First-principles data

Within r2SCAN+rVV10, Ge4Se3S (P-1) is found to have a conventional cell volume of 368.5 Å³ and a number of formula units Z of 2.